Task: estimate the HSE06 hybrid DFT result for $\mathrm{C_{O}}$ in O$_{57.14}$Al$_{28.57}$Mg$_{14.29}$ glass (mean over sites) (remark: this method failed its lab check; a learned potential made the glass).
Answer: (-/2-) CTL above the VBM 3.97 eV, (-/2-) CTL below the CBM 1.21 eV, (2+/0) CTL above the VBM 2.79 eV, (2+/0) CTL below the CBM 2.38 eV, (+/-) CTL above the VBM 3.09 eV and (+/-) CTL below the CBM 2.08 eV

Q: What does WC give for Hf2Pd2Ni2ZnGa (P-4m2) (1 + 1 superlattice)?
A: The average DOS within approximately ±0.4 eV of the Fermi level is 0.607 states/eV per atom.

Task: estimate the r2SCAN+rVV10 result for Pr6OsBr10 (P-1).
Answer: vertical energy gap from the conduction band edge to the next band up 0.32 eV, smallest separation ΔE$_{min}$ to the next band for near-edge hole states 0.31 eV, lowest hole effective mass in any crystal direction 2.70 m₀, maximum eigenvalue of the hole effective-mass tensor 10.43 m₀, depth of the highest opposite-spin valence state below the valence band maximum 0.07 eV and separation ΔE between the top valence band and the next lower band at the hole band edge 1.75 eV

Task: estimate the r2SCANh result for CsCa8Ga9Ta2Si6TeO42 (C2).
Answer: calculated bandgap 4.9 eV

Q: What does r2SCAN meta-GGA give for GaSb2O6 (P42/mnm)?
A: The DOS at the Fermi level is 0.18 per eV per atom.

Q: What does r2SCAN meta-GGA give for BaMgSiO4 (P63)?
A: The pressure derivative of the band gap is 62.6 meV/GPa, the calculated band gap volume deformation potential is -4.88 eV, the calculated direct-gap volume deformation potential a$_{V}$ is -4.94 eV and the incompressibility K is 78.0 GPa.

Q: What does r2SCAN+rVV10 give for C$_{10}$H$_{12}$BrNO$_{2}$ (P2$_{1}$)?
A: The m$_{e}$* is 8.30 m₀.

Q: What does HSE06 hybrid DFT give for BeBiNa (P6$_{3}$/mmc)?
A: The minimum optical phonon frequency ω$_{min}$ at the Γ point (imaginary modes negative) is 36.58 cm-1.

Task: estimate the r2SCAN meta-GGA result for CeCoGe (P4/nmm).
Answer: optical reflectivity R at 450 nm 38 %, optical reflectivity R at 550 nm 43 %, optical reflectivity R at 633 nm 54 % and optical reflectivity R at 650 nm 55 %

Q: What does r2SCAN meta-GGA give for Mg4Cu3 (P6/mmm)?
A: The bulk modulus K is 71 GPa.

Q: What does r2SCAN meta-GGA give for Ti4Sn2N (Pbam)?
A: The absorptive part of the interband relative permittivity at 3 eV is 12 and the absorptive part of the interband relative permittivity at 5 eV is 11.

Task: estimate the the Bethe-Salpeter equation for an X-ray absorption spectrum (on r2SCAN's bands) result for LaO$_{9}$Sb$_{3}$ (Cmcm) (remark: at one of O's 4 sites).
Answer: BSE-calculated cross-section σ at the first peak of the oxygen K-edge NEXAFS spectrum 1.47 Mb